According to AM05, BiMg₄N₆Sb (Cm) (remark: doubtful) has an average ε∞ of 6.547 and a mean long-wavelength refractive index of 2.559. At the r2SCAN+rVV10 level, HgILi (Cmcm) shows a mean Bader effective charge QB of Li of 0.90 e, a mean Bader effective charge QB of Hg of -0.04 e and a mean Bader effective charge QB of I of -0.86 e. At the PBEsol level, O₆Pb₂SnTi (P4/mmm) shows a calculated bandgap energy of 1.80 eV. According to HSE06, C₂₆H₃₄N₄ (P1̄) has a calculated bandgap energy of 2.32 eV. At the r2SCAN level, La3Pd2Si3 (Cmcm) shows a ρ × λ (worst axis) of 65.6 ×10⁻¹⁶ Ω m². According to HSEsol+SOC, LiTe₂Y (I4₁/amd) has a lowest Γ-point phonon frequency excluding acoustic modes (imaginary reported as negative) of 48.72 1/cm. At the HSE06 level, La4RhO7 (C2/m) shows a calculated bandgap energy of 0.74 eV. According to HISS, As₇GaIn₆ (R3) has a volume of 27.0 A^3/atom. According to HSE06+SOC, the InₓGa₁₋ₓSb (x = 0.0625)/AlₓGa₁₋ₓSb (x = 0.4375) heterojunction (substrate: GaSb(001)) has a CBO (Al₀.₄₃₇₅Ga₀.₅₆₂₅Sb − In₀.₀₆₂₅Ga₀.₉₃₇₅Sb) of 0.404 eV, a VBO (In₀.₀₆₂₅Ga₀.₉₃₇₅Sb − Al₀.₄₃₇₅Ga₀.₅₆₂₅Sb) of 0.216 eV, a calculated band gap Eg of In₀.₀₆₂₅Ga₀.₉₃₇₅Sb of 0.499 eV and a calculated band gap Eg of Al₀.₄₃₇₅Ga₀.₅₆₂₅Sb of 1.12 eV. At the r2SCAN+rVV10 with HSE06 band edges level, Fdd2 Sr3As4(010) on P4mm BaTiO3(110) shows a VBO (Sr₃As₄ − BaTiO₃) of 3.07 eV and a CBO (Sr₃As₄ − BaTiO₃) of 0.911 eV. According to r2SCAN, Ag₃Mg₂O₁₂P₃ (C2/c) has a volume of 11.4 A^3/atom. At the HSE06+D3(BJ) level, C2I4O2Pt2 (C2/c) (+1.6% biaxial strain in the (010) plane, other dimensions held) (remark: doubtful) shows a directional harmonic mean hole mass ⟨1/mh*⟩⁻¹ of 1.793 mₑ. According to r2SCAN+rVV10, P21/m Ir4Si5(100) on P4/ncc Sr3SiO5(101) (remark: this method failed a lab check: work of separation) has a separation work of 1.66 J m-2. According to r2SCAN, LaPdSn (P-62m) has a root-mean-square displacement of lanthanum along the c axis at 298 K of 0.087 Å, an rms displacement of La perpendicular to c at 298 K of 0.086 Å, a root-mean-square displacement of palladium along the c axis at 298 K of 0.098 Å, an rms displacement of Pd perpendicular to c at 298 K of 0.103 Å, a root-mean-square displacement of tin along the c axis at 298 K of 0.085 Å and an rms displacement of Sn perpendicular to c at 298 K of 0.086 Å. At the HSE06 level, the (110) facet of ordered In₀.₂₅Al₀.₇₅As (P4̄3m) (As-terminated, with 2 Al beneath, from the bulk band edges) shows a CBM depth below vacuum of 3.54 eV. At the r2SCAN+rVV10 level, AgIn2AsS2 (I-4m2) shows a rigidity modulus of 17.3 GPa, a Young's modulus of 47.4 GPa, a Poisson coefficient of 0.37, a density of 5.17 g/cm^3, a modulus of hydrostatic compression of 61.0 GPa and a universal elastic anisotropy index of 0.81.